| crystal | space group | theory | calculated minimum direct energy gap [eV] |
|---|---|---|---|
| Ca2CrVO6 | P2_1/c | r2SCAN+U | 1.17 |
| ZrSCl | I-4m2 | HSE06 hybrid DFT | 0.74 |